Simulation summary

1. Ir6LaLuB4 (space group #191): PBE conventional cell volume 165.3 Å³, number of atoms in the cell 12
2. Bi4AsO4Br (space group #12): PBE+D3(BJ) cell volume V (20 atoms) 390.4 Å³
3. BiInZn3Se6 (space group #146): PBEsol volume of the unit cell (hexagonal axes) 866.4 Å³, number of atoms in the cell 33, volume per atom 26.26 Å³
4. Si5GeN8 (space group #9): SevenNet-l3i5+D3(BJ) (machine-learned potential) unit cell volume 602.8 Å³, number of formula units Z 4
5. WMgBa2Se6 (space group #225): AM05 conventional cell volume (Z = 4) 1042 Å³, volume per atom 26.04 Å³
6. In2TlCsCl4 (space group #10): SevenNet-0 (machine-learned potential) cell volume (8 atoms) 285.5 Å³
7. Au2TaTi5 (space group #115): HSE06 unit cell volume 132.6 Å³, number of atoms in the cell 8
8. Pd3TiCa2Sb4 (space group #115): r2SCAN unit cell volume 229.1 Å³, number of atoms in the cell 10, volume per atom 22.91 Å³